Calculated properties

Formula & Symmetry & Theory & Remark & Result \\
\hline
ZrTiS6 & Pm & r²SCAN+rVV10 & - & unit cell volume (8 atoms) 158.3 Å³ \\
K2PtSb2 & Cmcm & HSE06 & - & unit cell volume (20 atoms) 673.0 Å³ \\
lithium manganese chloride (Li$_{2}$MnCl$_{4}$) & Cmmm & r²SCAN+U+rVV10 & - & unit cell volume 271.0 Å³; number of formula units Z 2 \\
C3N3Cl3 & C2/c & r²SCAN+rVV10 & - & unit cell volume (Z = 4) 597.6 Å³ \\
Ge2Sb2SeTe4 & Cm & PET-OMat-S (machine-learned potential) & - & unit cell volume (Z = 2) 569.0 Å³ \\
Hf3TiO8 & Amm2 & LDA & - & unit cell volume 246.2 Å³; number of atoms in the cell 24 \\
intermetallic V$_{2}$MoFe & F$\bar{4}$3m & mBEEF & doubtful & unit cell volume 216.1 Å³; number of atoms in the cell 16 \\
intermetallic Co$_{3}$Ni & Pm$\bar{3}$m & HISS & doubtful: the cell isn't fully relaxed & unit cell volume 47.35 Å³; number of atoms in the cell 4; volume per atom 11.84 Å³ \\
magnesium cadmium oxide (MgCd$_{4}$O$_{5}$) & I4/m & HSE06 & - & unit cell volume 247.2 Å³; number of formula units Z 2 \\
2H-WSSe & P63mc & PBE+D3(BJ) & - & unit cell volume (6 atoms) 111.3 Å³ \\
intermetallic TiCrAg & P4/nmm & r2SCAN & - & unit cell volume 94.32 Å³; number of atoms in the cell 6 \\
terbium vanadium oxide (TbVO$_{4}$) & I4$_{1}$/amd & SevenNet-0 (machine-learned potential) & - & unit cell volume 334.5 Å³; number of formula units Z 4 \\
CrWBr6 & P-31m & r²SCAN+rVV10 & - & unit cell volume 225.0 Å³; number of atoms in the cell 8; volume per atom 28.12 Å³ \\
intermetallic TaNbNiAl$_{5}$ & Pmm2 & r2SCAN & - & unit cell volume 121.7 Å³; number of formula units Z 1 \\
NiAs-type ScTe & - & r2SCAN & - & unit cell volume 102.7 Å³; number of formula units Z 2 \\
fcc Al & - & PBEsol+D3(BJ) & - & unit cell volume 62.48 Å³; number of atoms in the cell 4 \\